Simulation summary

* Sc3Ru2Au (P4/mmm): SevenNet-0 (machine-learned potential) unit cell volume (Z = 1) 106.0 Å³
* WVSSe3 (P3m1): r2SCAN+rVV10 unit cell volume 118.1 Å³, number of formula units Z 1
* NbWPd (P4/nmm): r2SCAN unit cell volume 97.44 Å³, number of formula units Z 2
* YAsTe (I4/mmm): r2SCAN+rVV10 conventional cell volume 299.3 Å³, number of formula units Z 4
* TcPt8 (I4/mmm): r2SCAN conventional cell volume 273.8 Å³, number of formula units Z 2
* VWTi2C4 (R-3m): OFR2 volume of the unit cell (hexagonal axes) 235.7 Å³, number of formula units Z 3
* Ba4MgGe2N6 (Fddd): r2SCAN volume of the conventional unit cell 1925 Å³, number of formula units Z 8
* CuPd2F6 (P4_2/mnm): r2SCAN+U unit-cell volume 234.7 Å³, number of formula units Z 2
* In5N3As2 (I4/mmm): r2SCAN unit cell volume 353.0 Å³, number of atoms in the cell 20, volume per atom 17.65 Å³
* Co2RhPd12 (C2/m): SevenNet-0 (machine-learned potential) volume of the conventional unit cell 446.9 Å³, number of atoms in the cell 30
* NbN (Cm): PET-OMat-S (machine-learned potential) unit cell volume 97.48 Å³, number of formula units Z 4
* AlTaO4 (I4_1md): PBEsol unit-cell volume 248.0 Å³, number of atoms in the cell 24
* rock-salt VN (Fm-3m): r2SCAN conventional cell volume (8 atoms) 69.21 Å³
* CuMnSb (I-4m2): PBE unit-cell volume (Z = 2) 112.6 Å³
* Pt5Ni4 (C2/m): r2SCAN+rVV10 unit cell volume 239.5 Å³, number of atoms in the cell 18
* corundum-type Ti2O3 (R-3c): CHGNet 0.3.0 (machine-learned potential) cell volume V (hexagonal axes) 316.8 Å³, number of formula units Z 6